Calculated properties

formula; symmetry; functional; result
VFeRuIr; Pmmm; r2SCAN; "V 3d electron count per atom (filled states) 3.8; DOS-weighted average of E − E_F over occupied V 3d states -2.58 eV; Fe 3d electron count per atom (filled states) 6.5; DOS-weighted average of E − E_F over occupied Fe 3d states -3.20 eV; Ru 4d electron count per atom (filled states) 7.4; DOS-weighted average of E − E_F over occupied Ru 4d states -2.95 eV"
Hf8NiIr3; No. 21; r2SCAN; "Hf 5d electron count per atom (filled states) 3.0; DOS-weighted average of E − E_F over occupied Hf 5d states -2.16 eV; Ni 3d electron count per atom (filled states) 8.8; DOS-weighted average of E − E_F over occupied Ni 3d states -2.46 eV; Ir 5d electron count per atom (filled states) 7.9; DOS-weighted average of E − E_F over occupied Ir 5d states -3.67 eV"
Mn5Pd6Ga; Immm; r2SCAN; "Ga 4p electron count per atom (filled states) 2.6; DOS-weighted average of E − E_F over occupied Ga 4p states -4.01 eV"
Cs3K(SeO3)2; No. 164; r2SCAN; "O 2p electron count per atom (filled states) 5.0; occupied O 2p band centre relative to the VBM -1.93 eV"
Ca3In12Sn; No. 123; r2SCAN; "In 5s electron count per atom (filled states) 1.3; DOS-weighted average of E − E_F over occupied In 5s states -4.93 eV; In 5p electron count per atom (filled states) 2.0; DOS-weighted average of E − E_F over occupied In 5p states -2.96 eV; Sn 5s electron count per atom (filled states) 1.6; DOS-weighted average of E − E_F over occupied Sn 5s states -6.33 eV"
Sc4NiRh; C2/c; r2SCAN; "Sc 3d electron count per atom (filled states) 1.8; DOS-weighted average of E − E_F over occupied Sc 3d states -1.75 eV; Ni 3d electron count per atom (filled states) 8.8; DOS-weighted average of E − E_F over occupied Ni 3d states -2.40 eV; Rh 4d electron count per atom (filled states) 8.5; DOS-weighted average of E − E_F over occupied Rh 4d states -2.95 eV"
LaNiCuSn2; No. 129; r2SCAN; "Cu 3d electron count per atom (filled states) 9.7; DOS-weighted average of E − E_F over occupied Cu 3d states -3.44 eV; Sn 5s electron count per atom (filled states) 1.4; DOS-weighted average of E − E_F over occupied Sn 5s states -7.67 eV; Sn 5p electron count per atom (filled states) 3.0; DOS-weighted average of E − E_F over occupied Sn 5p states -2.92 eV"
Tl2Pb3I8; C2/m; r2SCAN+rVV10; "Tl 6s electron count per atom (filled states) 2.0; occupied Tl 6s band centre relative to the VBM -4.09 eV; Tl 6p electron count per atom (filled states) 0.9; Pb 6s electron count per atom (filled states) 2.0; occupied Pb 6s band centre relative to the VBM -6.97 eV; Pb 6p electron count per atom (filled states) 1.6"
La8Si5As; No. 82; r2SCAN; "As 4s electron count per atom (filled states) 1.5; DOS-weighted average of E − E_F over occupied As 4s states -10.57 eV; As 4p electron count per atom (filled states) 3.8; DOS-weighted average of E − E_F over occupied As 4p states -2.70 eV"
Cu3Sn; No. 139; r2SCAN; "Cu 3d electron count per atom (filled states) 9.8; DOS-weighted average of E − E_F over occupied Cu 3d states -3.51 eV; Sn 5s electron count per atom (filled states) 1.5; DOS-weighted average of E − E_F over occupied Sn 5s states -8.42 eV; Sn 5p electron count per atom (filled states) 3.4; DOS-weighted average of E − E_F over occupied Sn 5p states -4.21 eV"
Ti10VBi5; No. 97; r2SCAN; "Ti 3d electron count per atom (filled states) 3.0; DOS-weighted average of E − E_F over occupied Ti 3d states -1.37 eV; V 3d electron count per atom (filled states) 3.9; DOS-weighted average of E − E_F over occupied V 3d states -1.55 eV; Bi 6s electron count per atom (filled states) 1.6; DOS-weighted average of E − E_F over occupied Bi 6s states -12.00 eV"
Na5Gd4Si4O16F; I-4; r2SCAN; "Gd 5d electron count per atom (filled states) 1.2; occupied Gd 5d band centre relative to the VBM -2.70 eV; Gd 4f electron count per atom (filled states) 7.1; occupied Gd 4f band centre relative to the VBM -1.96 eV; Si 3p electron count per atom (filled states) 0.9; occupied Si 3p band centre relative to the VBM -3.56 eV"
ZrTi3Nb3; No. 11; r2SCAN; "Zr 4d electron count per atom (filled states) 3.1; DOS-weighted average of E − E_F over occupied Zr 4d states -1.58 eV; Ti 3d electron count per atom (filled states) 2.8; DOS-weighted average of E − E_F over occupied Ti 3d states -1.20 eV; Nb 4d electron count per atom (filled states) 4.5; DOS-weighted average of E − E_F over occupied Nb 4d states -1.51 eV"
MgRuSn4; No. 140; r2SCAN; "Ru 4d electron count per atom (filled states) 7.6; DOS-weighted average of E − E_F over occupied Ru 4d states -2.76 eV; Sn 5s electron count per atom (filled states) 1.5; DOS-weighted average of E − E_F over occupied Sn 5s states -7.68 eV; Sn 5p electron count per atom (filled states) 2.7; DOS-weighted average of E − E_F over occupied Sn 5p states -3.79 eV"
La2PdPt6B; No. 166; r2SCAN; "Pt 5d electron count per atom (filled states) 8.9; DOS-weighted average of E − E_F over occupied Pt 5d states -3.20 eV; B 2p electron count per atom (filled states) 2.6; DOS-weighted average of E − E_F over occupied B 2p states -5.29 eV"
Pd3In2S2; R-3m; r2SCAN; "S 3p electron count per atom (filled states) 4.5; DOS-weighted average of E − E_F over occupied S 3p states -4.07 eV"
TiCrMnAl; No. 216; r2SCAN; "Ti 3d electron count per atom (filled states) 3.0; DOS-weighted average of E − E_F over occupied Ti 3d states -1.58 eV; Cr 3d electron count per atom (filled states) 5.1; DOS-weighted average of E − E_F over occupied Cr 3d states -2.02 eV; Mn 3d electron count per atom (filled states) 5.9; DOS-weighted average of E − E_F over occupied Mn 3d states -1.85 eV"
CdGeN2 (cadmium germanium nitride); No. 33; r2SCAN; "N 2p electron count per atom (filled states) 4.5; occupied N 2p band centre relative to the VBM -2.58 eV"
SnTaTe2; No. 194; r2SCAN+rVV10; "Sn 5s electron count per atom (filled states) 1.8; DOS-weighted average of E − E_F over occupied Sn 5s states -6.53 eV; Sn 5p electron count per atom (filled states) 2.2; DOS-weighted average of E − E_F over occupied Sn 5p states -2.61 eV; Ta 5d electron count per atom (filled states) 4.2; DOS-weighted average of E − E_F over occupied Ta 5d states -2.38 eV"
ScPt2; I41/amd; r2SCAN; "Sc 3d electron count per atom (filled states) 1.8; DOS-weighted average of E − E_F over occupied Sc 3d states -3.11 eV; Pt 5d electron count per atom (filled states) 9.0; DOS-weighted average of E − E_F over occupied Pt 5d states -3.55 eV"
YNpO4(OH)2; No. 2; r2SCAN; "Y 4d electron count per atom (filled states) 1.0; occupied Y 4d band centre relative to the VBM -2.85 eV; Np 6d electron count per atom (filled states) 1.7; occupied Np 6d band centre relative to the VBM -3.38 eV; Np 5f electron count per atom (filled states) 3.5; occupied Np 5f band centre relative to the VBM -2.10 eV"
MnCoCuGa; F-43m; r2SCAN; "Mn 3d electron count per atom (filled states) 5.7; DOS-weighted average of E − E_F over occupied Mn 3d states -2.88 eV; Co 3d electron count per atom (filled states) 7.8; DOS-weighted average of E − E_F over occupied Co 3d states -2.49 eV; Cu 3d electron count per atom (filled states) 9.7; DOS-weighted average of E − E_F over occupied Cu 3d states -3.93 eV"
HfCu3Si2; No. 12; r2SCAN; "Hf 5d electron count per atom (filled states) 3.3; DOS-weighted average of E − E_F over occupied Hf 5d states -2.90 eV; Cu 3d electron count per atom (filled states) 9.7; DOS-weighted average of E − E_F over occupied Cu 3d states -3.94 eV; Si 3p electron count per atom (filled states) 3.3; DOS-weighted average of E − E_F over occupied Si 3p states -4.22 eV"
IrAsS; No. 31; r2SCAN; "S 3p electron count per atom (filled states) 4.4; occupied S 3p band centre relative to the VBM -4.75 eV"
LuPtGe; No. 62; r2SCAN; "Ge 4s electron count per atom (filled states) 1.3; DOS-weighted average of E − E_F over occupied Ge 4s states -9.39 eV; Ge 4p electron count per atom (filled states) 3.0; DOS-weighted average of E − E_F over occupied Ge 4p states -3.63 eV"
Ce2PuN2Te2; C2/m; r2SCAN; "Pu 5f electron count per atom (filled states) 5.2; DOS-weighted average of E − E_F over occupied Pu 5f states -1.44 eV; N 2p electron count per atom (filled states) 3.8; DOS-weighted average of E − E_F over occupied N 2p states -3.06 eV; Te 5s electron count per atom (filled states) 1.6; DOS-weighted average of E − E_F over occupied Te 5s states -11.30 eV"
RbNaInCl3; No. 11; r2SCAN+rVV10; "Rb 4p electron count per atom (filled states) 6.0; occupied Rb 4p band centre relative to the VBM -9.84 eV; In 5s electron count per atom (filled states) 1.8; occupied In 5s band centre relative to the VBM -2.04 eV; In 5p electron count per atom (filled states) 0.9; Cl 3p electron count per atom (filled states) 5.7"
Gd2MoO6; No. 142; r2SCAN; "O 2p electron count per atom (filled states) 4.8; occupied O 2p band centre relative to the VBM -2.46 eV"
K3ErSi3O8(OH)2; No. 62; r2SCAN; "Si 3p electron count per atom (filled states) 0.9; occupied Si 3p band centre relative to the VBM -3.76 eV; O 2p electron count per atom (filled states) 5.1; occupied O 2p band centre relative to the VBM -2.09 eV"
CaIn2Ge; P4/mmm; r2SCAN; "Ge 4p electron count per atom (filled states) 2.9; DOS-weighted average of E − E_F over occupied Ge 4p states -2.23 eV"
AlAsO4 (aluminum arsenate); No. 82; r2SCAN; "Al 3p electron count per atom (filled states) 0.7; occupied Al 3p band centre relative to the VBM -3.05 eV; As 4s electron count per atom (filled states) 0.5; occupied As 4s band centre relative to the VBM -8.21 eV; As 4p electron count per atom (filled states) 1.2; occupied As 4p band centre relative to the VBM -4.33 eV"
Ti5V8; No. 166; r2SCAN; "Ti 3d electron count per atom (filled states) 2.9; DOS-weighted average of E − E_F over occupied Ti 3d states -1.03 eV; V 3d electron count per atom (filled states) 4.0; DOS-weighted average of E − E_F over occupied V 3d states -1.23 eV"